Task: estimate the Boltzmann equation in r2SCAN+U, with Co's mass set to 118 result for CoPt3O6 (space group Cmmm) (temperature: 300, mass of: Co, mass: 118.0) (remark: without scattering by spins).
Answer: directionally averaged κL at 300 K from the r2SCAN+U phonon BTE with one element's mass altered 25.54 W/m·K, maximum directional κ_lat at T = 300 K from the phonon BTE with r²SCAN+U force constants and an artificial mass for one element 34.25 W/m·K, r2SCAN+U BTE phonon thermal conductivity κph in the direction of poorest heat conduction at 300 K, with one element's atomic mass changed 20.00 W/m·K, lattice thermal conductivity anisotropy ratio κ_max/κ_min at 300 K (BTE, r2SCAN+U, one element's mass changed) 1.71, average isotopically pure lattice thermal conductivity at 300 K (BTE, r2SCAN+U, atomic mass of one element modified) 25.76 W/m·K and lattice thermal conductivity along the a axis at 300 K from the Boltzmann transport equation using r²SCAN+U, with the mass of one element altered 22.36 W/m·K